First-principles data

YScO3 [R3c] by r²SCAN → unit cell volume (hexagonal axes, 30 atoms) 385.0 Å³
layered perovskite Cs3Sb2Br9 by r2SCAN+D3(BJ)-ATM → unit cell volume 524.0 Å³, number of formula units Z 1
CaBr2 [R-3m, #166] by r2SCAN+rVV10 → unit cell volume (hexagonal axes) 579.4 Å³, number of formula units Z 6
TiTa2Al9 [C2/m] by GGA-PBEsol → unit cell volume 374.1 Å³, number of formula units Z 2
Zn2SeTe [P3m1, #156] by GGA-PBEsol → unit cell volume (4 atoms) 100.8 Å³, volume per atom 25.20 Å³
Ba2CoRuO6 [R3m, #160] by r²SCAN → unit cell volume (hexagonal axes) 805.8 Å³, number of atoms in the cell 60
Ag2ZnSnS4 [I-4] by r2SCAN+rVV10 → unit cell volume (16 atoms) 361.9 Å³
Lu2Si2Se7 [C2/m] by WC → unit cell volume (Z = 2) 585.6 Å³, volume per atom 26.62 Å³
CoTiTa2O8 [C2/m, #12] by r2SCAN+U → unit cell volume 269.3 Å³, number of formula units Z 2
Hf2Pt9In [P4/mmm, #123] by r²SCAN → unit cell volume (Z = 1) 193.3 Å³
antifluorite Li2Se [Fm-3m, #225] by PET-MAD-S 1.6 (machine-learned potential) → unit cell volume 214.3 Å³, number of formula units Z 4, volume per atom 17.86 Å³
InGa2AlP4 [I-42m] by HSE → unit cell volume 346.3 Å³, number of formula units Z 2
La4Cu3Si [Pm, #6] by r²SCAN → unit cell volume 200.5 Å³, number of atoms in the cell 8, volume per atom 25.06 Å³
K2TlVSe4 [I-42m, #121] by PET-OMat-S+D3(BJ) (machine-learned potential) → unit cell volume 469.1 Å³, number of atoms in the cell 16
Sc2In2S [R-3m, #166] by AM05 → unit cell volume (hexagonal axes) 328.5 Å³, number of atoms in the cell 15
In2BiSb [P-4m2, #115] by r²SCAN → unit cell volume (4 atoms) 147.5 Å³
Li2ReBr6 [C2/m, #12] by r2SCAN+rVV10 → unit cell volume 458.5 Å³, number of atoms in the cell 18, volume per atom 25.47 Å³
Cs8Au4Br3Cl [R-3m, #166] by r2SCAN+rVV10 → unit cell volume (hexagonal axes, 48 atoms) 2193 Å³
Ga4N3As [Amm2, #38] by MACE-MPA-0 (machine-learned potential) → unit cell volume 229.3 Å³, number of formula units Z 2
Cu2Zn2SSe3 [Cmmm, #65] by PET-MAD-S 1.6 (machine-learned potential) → unit cell volume 273.0 Å³, number of atoms in the cell 16
CdZn4Se5 [R3m, #160] by GGA-PBEsol → unit cell volume (hexagonal axes) 705.0 Å³, number of formula units Z 3
cristobalite-type BPO4 [I-4] by revPBE → unit cell volume (12 atoms) 136.1 Å³
In3Ga3WO12 [R3, #146] by PET-OMat-S (machine-learned potential) → unit cell volume (hexagonal axes) 672.6 Å³, number of atoms in the cell 57
MgGeS3 [C2/c, #15] by r²SCAN → unit cell volume 833.4 Å³, number of atoms in the cell 40, volume per atom 20.84 Å³